DFT results

When TiV₂Rh₅ in #55 is calculated with r²SCAN, the EFG Vzz (Ti) is 1.92 ×10²¹ V/m², the quadrupole asymmetry parameter for titanium is 0.27, the magnitude of the Ti quadrupole coupling constant is 11.5 MHz, the highest Ti NQR frequency is 2.44 MHz, the EFG Vzz (V) is 0.65 ×10²¹ V/m² and the quadrupole asymmetry parameter for vanadium is 0.51.

When NaAgInCl₆ in #149 is calculated with r²SCAN+rVV10, the EFG Vzz (In) is 0.40 ×10²¹ V/m², the quadrupole asymmetry parameter for indium is 0.00, the magnitude of the In quadrupole coupling constant is 7.54 MHz, the highest In NQR frequency is 1.26 MHz, the EFG Vzz (Cl) is -12.4 ×10²¹ V/m² and the quadrupole asymmetry parameter for chlorine is 0.32.

We ran r²SCAN+rVV10 on C₁₀H₂₄Cl₄CuN₄S₂ in #2 and found that its EFG Vzz (Cu) is -10.4 ×10²¹ V/m², its quadrupole asymmetry parameter for copper is 0.08, its magnitude of the Cu quadrupole coupling constant is 55.4 MHz, its highest Cu NQR frequency is 27.7 MHz, its EFG Vzz (S) is -21.2 ×10²¹ V/m² and its quadrupole asymmetry parameter for sulfur is 0.95.

We ran r²SCAN on La₃PtGa₅O₁₄ in #150 and found that its EFG Vzz (La) is -9.97 ×10²¹ V/m², its quadrupole asymmetry parameter for lanthanum is 0.80, its magnitude of the La quadrupole coupling constant is 49.7 MHz and its highest La NQR frequency is 9.91 MHz.

We ran r²SCAN on Pd₃AgZn in #12 and found that its EFG Vzz (Ag) is -1.39 ×10²¹ V/m², its quadrupole asymmetry parameter for silver is 0.10, its EFG Vzz (Zn) is -1.21 ×10²¹ V/m², its quadrupole asymmetry parameter for zinc is 0.14, its magnitude of the Zn quadrupole coupling constant is 3.56 MHz and its highest Zn NQR frequency is 1.06 MHz.

We ran r²SCAN on RhGe₂ in #140 and found that its EFG Vzz (Rh) is -2.43 ×10²¹ V/m², its quadrupole asymmetry parameter for rhodium is 0.00, its EFG Vzz (Ge) is 6.64 ×10²¹ V/m², its quadrupole asymmetry parameter for germanium is 0.26, its magnitude of the Ge quadrupole coupling constant is 31.4 MHz and its highest Ge NQR frequency is 5.21 MHz.

We ran r²SCAN on Ag₂NiTi₂Se₆ in #162 and found that its EFG Vzz (Ti) is -0.38 ×10²¹ V/m², its quadrupole asymmetry parameter for titanium is 0.00, its magnitude of the Ti quadrupole coupling constant is 2.24 MHz, its highest Ti NQR frequency is 0.480 MHz, its EFG Vzz (Se) is 7.49 ×10²¹ V/m² and its quadrupole asymmetry parameter for selenium is 0.98.

We ran r²SCAN on CaIrO3 in R-3 and found that its EFG Vzz (Ca) is 0.85 ×10²¹ V/m², its quadrupole asymmetry parameter for calcium is 0.00, its magnitude of the Ca quadrupole coupling constant is 0.841 MHz, its highest Ca NQR frequency is 0.180 MHz, its EFG Vzz (O) is -7.63 ×10²¹ V/m² and its quadrupole asymmetry parameter for oxygen is 0.90.

We ran r²SCAN on CaAg₄P₂ in #166 and found that its EFG Vzz (Ca) is -0.01 ×10²¹ V/m², its EFG Vzz (P) is 0.81 ×10²¹ V/m² and its quadrupole asymmetry parameter for phosphorus is 0.00.

We ran r²SCAN on BaIn₃Sn in #44 and found that its EFG Vzz (Ba) is -1.82 ×10²¹ V/m², its quadrupole asymmetry parameter for barium is 0.71, its magnitude of the Ba quadrupole coupling constant is 10.4 MHz, its highest Ba NQR frequency is 5.61 MHz, its EFG Vzz (Sn) is 1.96 ×10²¹ V/m² and its quadrupole asymmetry parameter for tin is 0.52.

When CsPaOBr₄ in #12 is calculated with r²SCAN+rVV10, the EFG Vzz (O) is 1.22 ×10²¹ V/m², the quadrupole asymmetry parameter for oxygen is 0.23, the magnitude of the O quadrupole coupling constant is 0.757 MHz and the highest O NQR frequency is 0.225 MHz.

When LiLa₄Cd₃ in #139 is calculated with r²SCAN, the EFG Vzz (Li) is -0.01 ×10²¹ V/m², the EFG Vzz (La) is -2.42 ×10²¹ V/m², the quadrupole asymmetry parameter for lanthanum is 0.93, the magnitude of the La quadrupole coupling constant is 12.1 MHz and the highest La NQR frequency is 2.34 MHz.